DFT results

Formula & Space group & Theory & Result \\
\hline
YIn2GaN4 & Pm, No. 6 & DFT (PBEsol) & cell volume V (Z = 1) 118.9 Å³ \\
zinc-blende gallium mononitride & - & Tersoff (force field) & conventional cell volume 91.04 Å³; number of formula units Z 4 \\
Na2NbWO5N & Pc, No. 7 & r2SCAN+rVV10 & cell volume (20 atoms) 232.6 Å³ \\
LiPrSb & Pnma, No. 62 & r2SCAN meta-GGA & conventional cell volume 300.7 Å³; number of atoms in the cell 12 \\
trinickel aluminide & Fm-3m, No. 225 & DFT-LDA & unit cell volume 170.0 Å³; number of formula units Z 4; volume per atom 10.63 Å³ \\
Sr4Bi2O & I4/mmm, No. 139 & HSE12+SOC & volume of the conventional unit cell (Z = 2) 439.9 Å³ \\
PtAu & Pmma, No. 51 & r2SCAN meta-GGA & cell volume (Z = 2) 65.95 Å³ \\
Rb3GdLu2O6 & P63/mcm & r2SCAN meta-GGA & conventional cell volume 400.6 Å³; number of formula units Z 2 \\
ordered Mg2.5Zn0.5In2 & P4/mmm, No. 123 & r2SCAN meta-GGA & unit cell volume 216.4 Å³; number of atoms in the cell 10 \\
KAgGa2S4 & I-42m & DFT-LDA & unit-cell volume 362.2 Å³; number of formula units Z 2; volume per atom 22.64 Å³ \\
WMoAl10 & P312 & DFT (PBEsol) & unit cell volume 181.8 Å³; number of formula units Z 1 \\
Mg2ZnO3 & P-3m1, No. 164 & SevenNet-l3i5 (machine-learned potential) & unit cell volume (6 atoms) 58.91 Å³ \\
MnFe & Pmma, No. 51 & r2SCAN meta-GGA & unit cell volume 53.40 Å³; number of atoms in the cell 4 \\
Ca2HfZrSb3P & Pm, No. 6 & HSE06 hybrid DFT & cell volume V 209.5 Å³; number of formula units Z 1; volume per atom 26.18 Å³ \\
K2CdZnBi2 & P-6m2, No. 187 & r2SCAN meta-GGA & conventional cell volume 213.7 Å³; number of formula units Z 1; volume per atom 35.61 Å³ \\
CaPbCl4 & P4/mmm, No. 123 & r2SCAN+rVV10 & cell volume V 158.2 Å³; number of formula units Z 1 \\
Nb3VC2 & P3m1, No. 156 & DFT (PBEsol) & cell volume 78.99 Å³; number of formula units Z 1 \\
BaSrSnTiO6 & F-43m & rigid-ion Morse (force field) & unit cell volume (Z = 4) 523.2 Å³ \\
InTaO4 & Cmmm & HSE06 hybrid DFT & unit cell volume (12 atoms) 148.0 Å³; volume per atom 12.33 Å³ \\
aluminium antimonide & - & AM05 & unit cell volume 237.4 Å³; number of formula units Z 4 \\
Ga4P3As & Cm, No. 8 & SevenNet-0 (machine-learned potential) & conventional cell volume 344.0 Å³; number of formula units Z 2 \\
In3Mn3V2O14 & P31m, No. 157 & PBE+U & unit cell volume (22 atoms) 311.7 Å³ \\
VSnPtSe6 & Cm & HSE06+D3(BJ) & cell volume V 375.7 Å³; number of formula units Z 2 \\
RhPd3 & Cmmm, No. 65 & HSE06 hybrid DFT & cell volume 116.1 Å³; number of formula units Z 2 \\